Calculations on Pd15AlSn4 in P4/mmm with r²SCAN yield a mean imaginary dielectric constant ε₂ due to interband transitions at wavelengths of 800 to 2500 nm of 43.
Calculations on SrZnAl$_{3}$ in Cmcm with r²SCAN yield a mean imaginary dielectric constant ε₂ due to interband transitions at wavelengths of 800 to 2500 nm of 24.
With r²SCAN, we obtain for BaZn$_{2}$Ge$_{2}$ in P4/nmm a mean imaginary dielectric constant ε₂ due to interband transitions at wavelengths of 800 to 2500 nm of 15.
Calculations on LaIrPdP$_{2}$ in P4/nmm with r²SCAN yield a mean imaginary dielectric constant ε₂ due to interband transitions at wavelengths of 800 to 2500 nm of 23.
Calculations on TiNi2Ir in P4/mmm with r²SCAN yield a mean imaginary dielectric constant ε₂ due to interband transitions at wavelengths of 800 to 2500 nm of 33.
With r²SCAN, we obtain for Nb3SiN in Cmcm a mean imaginary dielectric constant ε₂ due to interband transitions at wavelengths of 800 to 2500 nm of 48.
With r²SCAN, we obtain for Zr$_{2}$Zn$_{2}$Sn in Cmmm a mean imaginary dielectric constant ε₂ due to interband transitions at wavelengths of 800 to 2500 nm of 32.
Calculations on ScHfAs$_{2}$ in I4$_{1}$/amd with r²SCAN yield a mean imaginary dielectric constant ε₂ due to interband transitions at wavelengths of 800 to 2500 nm of 8.9.
Calculations on LaRhAsN in P4/nmm with r²SCAN yield a mean imaginary dielectric constant ε₂ due to interband transitions at wavelengths of 800 to 2500 nm of 12.
Calculations on LaNiB4 in I4/mmm with r²SCAN yield a mean imaginary dielectric constant ε₂ due to interband transitions at wavelengths of 800 to 2500 nm of 28.
Calculations on RhPt$_{3}$B$_{2}$ in Pm with r²SCAN yield a mean imaginary dielectric constant ε₂ due to interband transitions at wavelengths of 800 to 2500 nm of 21.
With r²SCAN, we obtain for Ti$_{4}$RhCu in P4/mmm a mean imaginary dielectric constant ε₂ due to interband transitions at wavelengths of 800 to 2500 nm of 44.